{"formula": "Zr11Rh4In9", "sg": "Cmmm", "xc": "r²SCAN", "mean Bader charge (Zr) [e]": 1.23, "mean Bader charge (Rh) [e]": -1.76, "mean Bader charge (In) [e]": -0.73}
{"formula": "Mg4Rh7P6", "sg": "Im-3m", "case": "(100) surface, ending in P over Rh5P4", "xc": "r²SCAN", "work function [eV]": 5.08}
{"formula": "BaPd4Sn2Sr", "sg": "P-6m2", "xc": "r²SCAN", "resistivity times mean free path along worst axis [×10⁻¹⁶ Ω m²]": 114}
{"formula": "CoPt3", "sg": "Pmmm", "xc": "r2SCAN + spin-orbit coupling", "orbital moments (spins along b, Co) [μB]": 0.081}
{"formula": "FeK3Np2O9", "sg": "P-3m1", "xc": "r²SCAN", "sizes of spin moments (with spin-orbit coupling, Fe) [μB]": 3.85, "sizes of spin moments (with spin-orbit coupling, Np) [μB]": 1.07}
{"formula": "AlOZr3", "sg": "Cmcm", "xc": "r²SCAN", "superconducting gap [meV]": 0.070, "London penetration depth [nm]": 65, "coherence length [nm]": 900, "Sommerfeld coefficient with phonon enhancement [mJ/(K² mol of formula units)]": 7.9, "states of both spins at Fermi level [per eV per atom]": 0.48, "plasma energy [eV]": 3.6}
{"formula": "CrHf/amorphous ZrO2 interface", "xc": "r²SCAN", "remark": "a learned potential made the glass", "work function of the parted electrode [eV]": 3.64, "unrelaxed work of separation [J/m²]": 3.77}
{"formula": "In2IrLi", "sg": "Fm-3m", "xc": "r²SCAN", "states at the Fermi level per eV per atom of its element (Ir 5d)": 0.52, "states at the Fermi level per eV per atom of its element (In 5s)": 0.036, "states at the Fermi level per eV per atom of its element (In 5p)": 0.34}